When CdPb3S3Se in R3m is calculated with BEEF-vdW, the volume of the conventional unit cell (hexagonal axes) is 641.9 Å³, the number of formula units Z is 3 and the volume per atom is 26.75 Å³.
We ran r²SCAN on NdCu₄Ag in F4̄3m and found that its cell volume (24 atoms) is 370.8 Å³.
When In2PAs in R-3m is calculated with LDA, the volume of the unit cell (hexagonal axes) is 251.8 Å³ and the number of formula units Z is 3.
We ran HSE on Rb3LuH6 in P21/c and found that its volume of the conventional unit cell (20 atoms) is 436.4 Å³.